- Ti₂Nb₄Ni₉ (Cm): MACE-MPA-0 (machine-learned potential) unit-cell volume 403.9 Å³, number of formula units Z 2
- Ru₂AgCu₃ (Amm2): PET-OMat-S (machine-learned potential) volume of the unit cell 165.1 Å³, number of atoms in the cell 12
- Hg₅SSeTe₃ (R3m): HISS conventional cell volume (hexagonal axes) 946.6 Å³, number of atoms in the cell 30
- NaLiS (F4̄3m): PET-OMAD-S (machine-learned potential) cell volume V (12 atoms) 232.5 Å³
- CrNb2CN2 (Immm): PBEsol unit cell volume (12 atoms) 120.8 Å³
- Ge₂BiSb₃Te₈ (R3m): PBE unit cell volume (hexagonal axes) 1306 Å³, number of atoms in the cell 42
- SrCuSF (P4/nmm): PBEsol unit cell volume (8 atoms) 130.5 Å³, volume per atom 16.31 Å³
- cobalt dioxide (I4̄2d): r2SCAN unit cell volume (12 atoms) 226.1 Å³, volume per atom 18.84 Å³
- Na₂SnMg₂Te₄ (C2/m): PET-OMat-S (machine-learned potential) cell volume (18 atoms) 591.7 Å³, volume per atom 32.87 Å³
- niobium (Im3̄m): SCAN volume of the unit cell (2 atoms) 35.63 Å³, volume per atom 17.81 Å³
- Ca₂PbN₂ (I4/mmm): PBEsol volume of the unit cell 170.4 Å³, number of atoms in the cell 10, volume per atom 17.04 Å³
- GaCrO₃ (C2/m): HSEsol volume of the unit cell (Z = 4) 205.4 Å³